Calculated properties

At the HSE06+SOC level, free holes in monoclinic GaSi3C3N (Pm, No. 6) shows a Seebeck coefficient at 900 K (doping 1e+18 per cm³) of 690 μV/K, a Seebeck coefficient at 900 K (doping 1e+19 per cm³) of 493 μV/K, a Seebeck coefficient at 900 K (doping 1e+20 per cm³) of 303 μV/K and a Seebeck coefficient at 900 K (doping 1e+21 per cm³) of 150 μV/K. According to r²SCAN, hexagonal InAg3Mg5 (P6_3/mcm, No. 193) has a nearest neighbours (Mg–Ag) of 2.72 Å, a nearest neighbours (In–In) of 2.96 Å and a nearest neighbours (Mg–Mg) of 2.96 Å. According to r²SCAN, tetragonal CuHfGe2 (P4/nmm, No. 129) has a field gradient Vzz (Hf) of -1.09 ×10²¹ V/m², a field gradient's asymmetry (Hf) of 0.00, a quadrupole coupling size (Hf) of 88.6 MHz, a highest NQR line (Hf) of 19.0 MHz, a field gradient Vzz (Cu) of 1.18 ×10²¹ V/m² and a field gradient's asymmetry (Cu) of 0.00. At the r²SCAN with HSE06 band edges level, interstitial Zr in Sr2ZrO4 (Pbam) (remark: further charges may be stable) shows a transition level above valence band (+3/+2) of 3.06 eV, a transition level below conduction band (+3/+2) of 2.05 eV, a transition level above valence band (+2/+1) of 3.89 eV and a transition level below conduction band (+2/+1) of 1.22 eV. According to r²SCAN+rVV10, triclinic C15H10O2 (P-1, No. 2) has a mean Bader basin volume (C) of 10.3 Å³, a mean Bader basin volume (H) of 6.7 Å³ and a mean Bader basin volume (O) of 16.4 Å³. According to r²SCAN shifted to the HSE06 gap, hemimorphite (Zn4Si2O7(OH)2·H2O) has a refractive index at long wavelengths of 1.59, an electronic permittivity of 2.52, a refractive index at 589 nm of 1.60, a birefringence at long wavelengths of 0.024, a birefringence at 589 nm of 0.024 and a Abbe number of 59. Experimentally, it has a refractive index of 1.62 (hemimorphite, at 589 nm) and a size of the birefringence of 0.022 (hemimorphite, at 589 nm, gamma minus alpha). At the HSE06 level, the (100) surface of orthorhombic GaAuSe2 (Pna2_1, No. 33) (film 10.1 angstroms in thickness) shows a calculated band gap of 1.4 eV. At the r²SCAN level, hexagonal Ta3CsS6 (P6_3/mcm, No. 193) shows a density of 5.51 g/cm³, an energy above competing phases of -63 meV/atom, a cohesive energy of 5.62 eV/atom and a states at Fermi level of 0.42 per eV per atom. According to r²SCAN and r²SCAN+rVV10, Mg2P2Se6 (R-3) has a static dielectric constant of 9. At the r²SCAN level, monoclinic ordered CoAs0.5P0.5 (P2_1/m, No. 11) shows an electrons per atom (filled shells, Co 3d) of 8.0, a band centre from the Fermi level (filled shells, Co 3d) of -2.42 eV, an electrons per atom (filled shells, As 4s) of 1.7, a band centre from the Fermi level (filled shells, As 4s) of -12.24 eV, an electrons per atom (filled shells, As 4p) of 3.5 and a band centre from the Fermi level (filled shells, As 4p) of -4.95 eV. At the r²SCAN shifted to the HSE06 gap level, monoclinic Be2K2Rb4O5 (C2/m, No. 12) shows an onset of direct absorption at 1 per μm of 4.22 eV, a calculated onset above band gap of 0.58 eV, an onset of direct absorption at 10 per μm of 5.51 eV, a direct absorption at 589 nm of 0.00 per μm and an efficiency of an ideal solar cell 0.5 μm thick by direct absorption of 0.0 %. At the HSE06 level, orthorhombic PtTiSi2 (Cmcm, No. 63) shows a density of states within about 0.4 eV of the Fermi level of 0.222 states/eV per atom. According to r²SCAN+rVV10, orthorhombic GaAuLa2Te5 (Cmc2_1, No. 36) has a nearest neighbours (Ga–Te) of 2.63 Å, a nearest neighbours (Au–Te) of 2.66 Å and a nearest neighbours (La–Te) of 3.21 Å. At the HSE06 level, orthorhombic TlNa2PO4 (Imm2, No. 44) shows a calculated band gap of 4.7 eV. At the r²SCAN with HSE06 band edges level, a substitutional vanadium impurity at the copper site in monoclinic InCuSrS3 (P2_1/m, No. 11) (Δμ at the growth limit of lowest defect ΔHf) shows a formation energy with Fermi level at valence band top (charge +4) of 0.59 eV, a formation energy with Fermi level at valence band top (charge +3) of 0.20 eV, a formation energy with Fermi level at valence band top (charge +2) of 0.04 eV, a formation energy with Fermi level at valence band top (charge +1) of 0.96 eV, a formation energy with Fermi level at valence band top (charge 0) of 2.23 eV and a formation energy with Fermi level at valence band top (charge -1) of 3.69 eV. At the HSE06 level, the Zn(Ga)-N(O) complex in monoclinic gallia (remark: N_O–Zn_Ga(+6) is lower with its parts further apart; N_O–Zn_Ga(+6) may not be converged; the host may rearrange around N_O–Zn_Ga(+4)) shows a transition level above valence band (+6/+4) of 0.37 eV and a transition level below conduction band (+6/+4) of 3.82 eV. According to r²SCAN+rVV10 with HSE06 band edges, the Li(Cd) defect in rhombohedral InCdPS (R3m, No. 160) (remark: further charges may be stable) has an emission width at 300 K (electron capture at charge 0) of 0.42 eV. According to HSE06, trigonal NiAsO3 (P-31m, No. 162) (temperature: 300) has a share of the heat-carrying phonons' scattering that is by four-phonon collisions at 300 K by the Boltzmann equation in HSE06 of 3.0 % and a free path beyond which half of the heat is carried at 300 K by the Boltzmann equation in HSE06 of 81.7 nm. According to r²SCAN+rVV10, tetragonal Bi4AuAg3Ba2 (P-4m2, No. 115) has a states at the Fermi level per eV per atom of its element (Ba 5d) of 0.27, a states at the Fermi level per eV per atom of its element (Ag 4d) of 0.078, a states at the Fermi level per eV per atom of its element (Au 5d) of 0.14, a states at the Fermi level per eV per atom of its element (Bi 6s) of 0.021 and a states at the Fermi level per eV per atom of its element (Bi 6p) of 0.54. At the r²SCAN level, LaNiAuAl5 (Imm2) shows an elastic constant (C11) of 180 GPa, an elastic constant (C12) of 72.6 GPa, an elastic constant (C13) of 49.2 GPa, an elastic constant (C22) of 184 GPa, an elastic constant (C23) of 66.0 GPa and an elastic constant (C33) of 182 GPa. According to r²SCAN, tetragonal Ga5CuY (P4/mmm, No. 123) has a lowest optical phonon at the zone centre (negative if imaginary) of 61.68 cm⁻¹. At the r²SCAN level, La2Rh4SnSb3 (P-4m2) shows a states at the Fermi level per eV per atom of its element (La 5d) of 0.67, a states at the Fermi level per eV per atom of its element (La 4f) of 0.091, a states at the Fermi level per eV per atom of its element (Rh 4d) of 0.51, a states at the Fermi level per eV per atom of its element (Sn 5s) of 0.037, a states at the Fermi level per eV per atom of its element (Sn 5p) of 0.33 and a states at the Fermi level per eV per atom of its element (Sb 5s) of 0.022. According to PBEsol on HSE06 bands, free holes in orthorhombic germanium(II) sulfide (Pnma, No. 62) has a density of states mass of all valleys at 300 K of 1.2 m_e, an effective density of states at 300 K of 3.1 ×10¹⁹ per cm³, a modelled Seebeck coefficient at 1e18 per cm3 at 300 K of 470 μV/K, a modelled highest power factor at 300 K of 2.5 μW/(cm K²), an electronic permittivity of 10.8 and a static permittivity of 18.7. According to r²SCAN, tetragonal In3IrTi12 (P4/mmm, No. 123) has a density of 6.43 g/cm³. According to r²SCAN, triclinic Ir2Ni5Cr2 (P-1, No. 2) has a states at the Fermi level per eV per atom of its element (Cr 3d) of 0.79, a states at the Fermi level per eV per atom of its element (Ni 3d) of 0.95 and a states at the Fermi level per eV per atom of its element (Ir 5d) of 0.98. At the r²SCAN with the coupling to phonons level, tetragonal Nb2S (P4/nmm, No. 129) shows a Sommerfeld coefficient γ in r2SCAN, with any correction for spin-orbit coupling of 8.12 mJ/(mol K²). At the r²SCAN level, RbLiO (Pnma) (at 300 K) shows a frequency below which heat is carried in 100 nm grains (50%) of 108 cm-1 and a frequency below which heat is carried in 100 nm grains (90%) of 411 cm-1. According to HSE06, monoclinic ordered Rb1.5Na0.5IrO4 (C2/m, No. 12) has a sizes of the largest moments within atomic spheres (Ir) of 0.33 μB and a sizes of the largest moments within atomic spheres (O) of 0.16 μB. At the r²SCAN level, tri-alpha-PbO2-type zinc tantalate shows an electron effective mass of 2.20 m_e. At the GGA-PBEsol level, tetragonal IrRu2Ti3 (P4/mmm, No. 123) shows a lowest optical phonon at the zone centre (negative if imaginary) of 100.6 cm⁻¹, a resistivity from phonons at 300 K (in the basal plane) of 32.45 μΩ cm, a resistivity from phonons at 300 K (along c) of 49.83 μΩ cm, an electron-phonon coupling constant λ of 0.555 and an electrons' mean free path at 300 K of 4.242 nm. According to LDA, orthorhombic CdRb2O2 (Ibam, No. 72) (remark: doubtful) has a hole mass (harmonic mean over directions) of 2.345 m_e. At the r²SCAN level, triclinic NaTCM (P-1, No. 2) shows an electron density of states mass of 9.2 m_e, an effective density of conduction states at 300 K of 7e+20 per cm³, a distance to the next conduction band of 0.01 eV, a hole mass of 7.6 m_e, a hole density of states mass of 6.8 m_e and an effective density of valence states at 300 K of 4.4e+20 per cm³.